First-principles data

With r²SCAN, we obtain for CaScMgPt2 (I-4m2, no. 119) a shear elastic modulus of 26.8 GPa, an E-modulus of 72.9 GPa, a transverse contraction ratio of 0.36, a ρ_calc of 7.76 g/cc, a bulk modulus of 84.7 GPa and a universal elastic anisotropy (A_U) of 0.67. With r2SCAN+rVV10, we obtain for C15H14BrN (Cc) a principal component of the electric field gradient at the nitrogen site of -8.80 ×10²¹ V/m², a N quadrupolar asymmetry parameter η_Q of 0.22, a size of the N NMR quadrupolar coupling C_Q of 4.35 MHz, a highest-frequency N NQR line of 3.50 MHz, a principal component of the electric field gradient at the bromine site of 72.6 ×10²¹ V/m² and a Br quadrupolar asymmetry parameter η_Q of 0.14.